SnSiO4 (P-421m) by GGA-PBE → volume of the conventional unit cell 122.2 Å³, number of atoms in the cell 12
Cu2HfO5 (P1) by r²SCAN → unit cell volume 941.6 Å³, number of formula units Z 10
CdSSeZn (P3m1) by PET-OMat-S (machine-learned potential) → volume of the conventional unit cell 99.51 Å³, number of formula units Z 1, volume per atom 24.88 Å³
Pt3Se8Ti (P2/m) by r2SCAN+D3(BJ) → cell volume V 259.4 Å³, number of atoms in the cell 12